CrAgO2 (P2/c, no. 13) by r2SCAN+U (remark: without LO-TO splitting) => maximum zone-center phonon frequency (no LO-TO splitting) 640 cm^-1